First-principles data

When the 193Ir Mössbauer effect in Ir₃Rh₂ [I4/mmm, No. 139] is calculated with DFT (r2SCAN), the average isomer shift relative to Ir metal is 0.34 mm/s.